DFT results

Task: estimate the r2SCAN+U result for NiTeO$_{4}$ [P-42$_{1}$m].
Answer: theoretical smallest direct band-gap energy E$_{g}$,dir 1.04 eV

Q: What does r2SCAN+rVV10 give for C$_{12}$H$_{13}$IN$_{2}$O$_{4}$ [P2$_{1}$]?
A: The mean C Bader volume is 10.0 Å³, the mean H Bader volume is 4.4 Å³, the mean O Bader volume is 17.6 Å³, the mean N Bader volume is 14.7 Å³ and the mean I Bader volume is 44.4 Å³.

Task: estimate the r2SCAN shifted to the HSE06 gap result for Tm(SO4)(OH) [P21/c] (remark: 4f levels left out).
Answer: direct-transition absorption onset at α = 1 × 10⁴ cm⁻¹ 8.07 eV, theoretical absorption threshold measured from the band-gap energy 0.29 eV, direct-transition absorption onset at α = 10 × 10⁴ cm⁻¹ 8.30 eV, direct-transition absorption coefficient α(589 nm) 0.00 per μm and ideal solar conversion efficiency of a 0.5 micron thick PV cell without phonon-assisted absorption 0.0 %

Task: estimate the r²SCAN result for Ta3Nb7 [C2/m] (+0.5% biaxial strain in the (010) plane).
Answer: distance from Ta to its farthest first-shell neighbor 2.899 angstrom and perpendicular strain ε$_{⊥}$ along the (010) normal -0.602 %

Task: estimate the HSE06 result for Mg$_{4}$TiN$_{4}$ (magnesium titanium nitride) [P-1].
Answer: theoretical band gap E$_{g}$ 2.78 eV

Q: What does r2SCAN with HSE06 band edges give for Ba on Rb's site in Rb2Ag4S3 [C2/m] (site 4i at 0.31 0 0.16, in the growth that favours it most)?
A: The formation energy at the VBM for charge state +1 is 0.17 eV and the formation energy at the VBM for charge state 0 is 1.08 eV.

Q: What does r2SCAN+rVV10 with HSE06 band edges give for hexagonal LiO(0001) deposited on scheelite CaWO$_{4}$(101)?
A: The valence band offset of LiO with respect to CaWO$_{4}$ is 1.54 eV and the conduction band offset of LiO with respect to CaWO$_{4}$ is 0.316 eV.

Q: What does r2SCAN shifted to the HSE06 gap give for Ru$_{3}$Al$_{2}$Si$_{3}$ (ruthenium aluminum silicide) [P-1]?
A: The static refractive index n(0) is 4.40, the high-frequency relative permittivity is 19.4, the optical constant n at 589 nm is 4.71, the optical anisotropy Δn in the long-wavelength limit is 0.344, the birefringence at a wavelength of 589 nm is 0.841 and the direct-transition absorption onset at α = 1 × 10⁴ cm⁻¹ is 0.62 eV.